Simulation summary

- BaInO₃ in Pm3̄m: DFT-r2SCAN magnetic moment 1.0 μB per formula unit
- Heusler Mn₂VAl in Fm3̄m: vdW-DF2 magnetic moment 1.99 μB per formula unit
- Nb₄CrN₅ in I4/m: DFT-PBEsol (remark: another spin order may be lower) magnetic moment 2.51 μB per formula unit
- V₂GaN in P6₃/mmc: DFT-r2SCAN magnetic moment 0.00 μB per formula unit
- HgNiSe2 in P21/c: r²SCAN+rVV10 magnetic moment 0.00 μB per formula unit
- Co₂B (dicobalt boride) in Fddd: DFT-r2SCAN magnetic moment 2.75 μB per formula unit
- Pd2O3 in R-3c: DFT-r2SCAN (remark: the magnetic order is undecided) magnetic moment 0.37 μB per formula unit
- dehydrated dioptase (copper(II) metasilicate): DFT-r2SCAN magnetic moment 0.00 μB per formula unit
- LiFeBr₂I₂ in C2: DFT-PBEsol magnetic moment 0.00 μB per formula unit
- Na6HfSn2S9 in C2/m: r²SCAN+rVV10 magnetic moment 0.00 μB per formula unit
- Ti₆Co₅Ir in Immm: r²SCAN+rVV10 magnetic moment 5.38 μB per formula unit
- FeNi3 in I4/mmm: DFT (LDA) magnetic moment 4.33 μB per formula unit
- FeCoIn in P3m1: DFT-r2SCAN (remark: another spin order may be lower) magnetic moment 3.85 μB per formula unit
- Zr₃TiC₄ in C2/m: DFT-r2SCAN magnetic moment 0.00 μB per formula unit
- Li₂LaMg in F4̄3m: DFT-r2SCAN magnetic moment 0.00 μB per formula unit
- ScSbTe in P4/nmm: vdW-DF-cx magnetic moment 0.00 μB per formula unit
- Tm₃NiAl₃Si₂ in P6̄2m: DFT-r2SCAN (remark: 4f moments left out) magnetic moment 0.00 μB per formula unit
- Ni₅Ga₂Al in Cmmm: DFT-r2SCAN magnetic moment 0.00 μB per formula unit
- Ac₄Sc₃O₁₀ in P2₁/c: DFT-r2SCAN (remark: the magnetic order is undecided) magnetic moment 1.00 μB per formula unit
- Sc2OSe2 in C2/m: DFT-r2SCAN magnetic moment 0.00 μB per formula unit
- ZrMn₄P₂ in Cmmm: DFT-r2SCAN magnetic moment 0.00 μB per formula unit
- ZrNF in R-3m: r²SCAN+D4 magnetic moment 0.00 μB per formula unit
- LuNiSi in Pnma: DFT-PBE magnetic moment 0.00 μB per formula unit
- NaSrNiF6 in P-31c: DFT-r2SCAN (remark: another spin order may be lower) magnetic moment 1.00 μB per formula unit
- Nb₅Si₄ in Cmce: DFT-r2SCAN magnetic moment 0.00 μB per formula unit
- K2MnV2O7 in C2/m: r²SCAN+U (remark: the magnetic order is undecided) magnetic moment 5.00 μB per formula unit
- ZnIn2S4 in I-4: r²SCAN+rVV10 magnetic moment 0.00 μB per formula unit
- FePt₄ in I4/m: HISS (remark: doubtful: the cells may be in different spin or electronic states, so their differences needn't come from the stated change) magnetic moment 5.24 μB per formula unit
- Mg2CdAs2 in I-42d: r²SCAN+rVV10 magnetic moment 0.00 μB per formula unit
- NaCa₂Nd₅Al₄O₁₆ in Pmm2: DFT-r2SCAN (remark: 4f moments left out) magnetic moment 0.00 μB per formula unit
- ZnMn2O4 in I41/a: DFT-PBE magnetic moment 0.00 μB per formula unit
- TlPtH₂Cl₈ in C2/m: r²SCAN+rVV10 magnetic moment 0.00 μB per formula unit